* potassium magnesium hydride (KMgH3) (Pm-3m): DFT (r2SCAN) calculated electronic band gap 3.20 eV
* BiSbS3 (R3m): r2SCAN, of the electrons alone, at long wavelengths optical refractive index 3.490, birefringence magnitude 1.227
* potassium calcium hydride (KCaH3) (Pnma): DFT (r2SCAN) theoretical density 1.56 g/cm3, energy relative to the most stable decomposition products 34 meV per atom, cohesive energy per atom 2.47 eV/atom
* LiMgBN2 (I-4m2): DFT (PBE) theoretical density 1.80 g/cm3, energy relative to the most stable decomposition products -13 meV per atom, cohesive energy per atom 4.91 eV/atom [expt.: LiMgBN2 (tetragonal): density = 1.81 g/cm³ (X-ray density)]